First-principles data

Mn$_2$VO$_5$ (space group C2/c, #15) by r²SCAN+U => vibrational entropy (50 K) 8.8 J/(mol K), vibrational entropy (100 K) 37.6 J/(mol K), vibrational entropy (200 K) 102.4 J/(mol K), vibrational entropy (298 K) 157.6 J/(mol K), vibrational entropy (600 K) 276.0 J/(mol K), vibrational entropy (1000 K) 372.8 J/(mol K)
BaSrPd$_{10}$ (space group Pmmm, #47) by DFT (r2SCAN) => energy above hull 1 meV/atom, cohesive energy 4.11 eV/atom, states at Fermi level 0.88 per eV per atom, unenhanced Sommerfeld coefficient 24.8 mJ/(mol K²), density 9.42 g/cm³